- monoclinic ordered ZnGa₁.₅Al₀.₅ [P2₁/m]: DFT-r2SCAN conventional cell volume 216.6 Å³, number of atoms in the cell 12
- triclinic Ni₃Mn₂Cr(PO₄)₆ [P1]: r²SCAN+U conventional cell volume 420.5 Å³, number of atoms in the cell 36
- Ir3Ga [P4/mmm]: SevenNet-l3i5 (machine-learned potential) conventional cell volume 58.53 Å³, number of atoms in the cell 4, volume per atom 14.63 Å³
- MgCdZn4Se6 [P3m1]: DFT-r2SCAN conventional cell volume 291.7 Å³, number of formula units Z 1